Calculated properties

Calculations on Hg2GeO4 in Fddd with r2SCAN yield a static k value of 10.6. Calculations on Li6CoBr8 in Fm-3m with HSE06 yield a size of the largest magnetic moment inside any cobalt atomic sphere of 2.69 Bohr magnetons. With r2SCAN, we obtain for FeNi12Ga2Sb in I4/mmm a bulk modulus B of 196 GPa. With HISS, we obtain for In2AlGaTe4 in I-42m a mean atomic volume of 30.8 Å³/atom. With HSE06, we obtain for Cr3Ta8O24 in Imm2 a calculated bandgap Eg for a single spin orientation of 4.02 eV. With r2SCAN+rVV10, we obtain for C4H5N2O3P in P21/c an electron effective mass me* at 23° from c of 2.5 mₑ, a conduction-band effective mass 23° off the bc-plane normal of 3.5 mₑ and an electron effective mass me* along the b direction of 6.7 mₑ. Calculations on FeCoSb4 in P2/m with r2SCAN yield a Fe spin moment magnitude (with SOC) of 1.23 Bohr magnetons, a Co spin moment magnitude (with SOC) of 0.94 Bohr magnetons and a total spin magnetic moment with spin-orbit coupling of 0.12 μB per formula unit. With r2SCAN shifted to the HSE06 gap + SOC, we obtain for Pb2InTaO6 in C2/m a n∞ of 2.40, a high-frequency dielectric constant of 5.77, a refractive index at a wavelength of 589 nm of 2.51, an optical anisotropy Δn in the long-wavelength limit of 0.033, a birefringence (λ = 589 nm) of 0.044 and an Abbe no. of 17. Calculations on C8H15N3S in P-1 with r2SCAN+rVV10 shifted to the HSE06 gap yield a photon energy hν at the 1 per micron onset of direct absorption of 4.24 eV, a calculated optical absorption onset relative to Eg of 0.09 eV, a photon energy hν at the 10 per micron onset of direct absorption of 4.34 eV, an α at 589 nm (direct transitions only) of 0.00 per μm and an ideal solar cell efficiency η (thickness L = 0.5 μm, direct absorption) of 0.0 %. Calculations on Er4YAl15 in R-3m with r2SCAN yield a formation enthalpy of -0.46 eV per atom. With r2SCAN, we obtain for RbAsH2 in Cm (on the lattice of CsAsH2) a calculated lowest direct bandgap of 1.825 eV. Calculations on AgReF6 in R-3 with HSE06 yield a calculated direct band gap of 1.77 eV.